DFT results

Calculations on Sn4O2IBrF2 (No. 53) (gap: HSE06, wavelength: 248, period: 100, width: 30, height: 150) with r²SCAN with the gap of HSE06, with independent particles yield a film's refractive index n at 248 nm of 2.93 and a film's extinction coefficient k at 248 nm of 1.63.

Calculations on W2CrFeN4 (No. 11) (gap: HSE06, wavelength: 248, period: 100, width: 30, height: 150) with r²SCAN, with independent particles yield a film's refractive index n at 248 nm of 2.83 and a film's extinction coefficient k at 248 nm of 1.76.